Compound & Space group & Case & Functional & DMFT resistivity at 600 K [μΩ·cm] & Paramagnetic DMFT Seebeck coefficient at 600 K [uV/K] \\
\hline
Li3Mn3Sb2 & Cm & double counting: fixed, bands: r2scan, kelvin: 600 & r2SCAN+DMFT at 600 K with a fixed double counting, paramagnetic, with an assumed rate for phonons & 386 & -12 \\